Calculations on CsSr₂I₅ [No. 140] with Boltzmann equation in r²SCAN yield an average phonon broadening relative to mode frequency at room temperature from the BTE with the r2SCAN functional of 8.44 %.